DFT results

Calculations on rock-salt ZnO with PET-MAD-S 1.6 (machine-learned potential) yield a unit-cell volume of 77.48 Å³ and a number of atoms in the cell of 8. Calculations on W2Al5 in P4/mbm with EAM (force field) yield a unit-cell volume of 266.6 Å³ and a number of formula units Z of 2. Calculations on trigonal Co2NaK3F8 in P-3m1 with PBE+U yield a unit-cell volume of 244.4 Å³ and a number of formula units Z of 1. Calculations on monoclinic Co11Li20O32 in C2 with r2SCAN+U yield a unit-cell volume (126 atoms) of 1022 Å³. With PET-OMat-S (machine-learned potential), we obtain for V2MnFe in P4/mmm a unit-cell volume (Z = 1) of 47.31 Å³. With r2SCAN+rVV10, we obtain for triclinic CuSiB6S2 in P-1 a unit-cell volume (Z = 2) of 233.8 Å³. Calculations on CuSnAs2 in I-42d with r²SCAN yield a unit-cell volume (16 atoms) of 380.7 Å³ and a volume per atom of 23.80 Å³. Calculations on In2GaP2As in I-4m2 with LDA yield a unit-cell volume of 289.7 Å³ and a number of formula units Z of 2.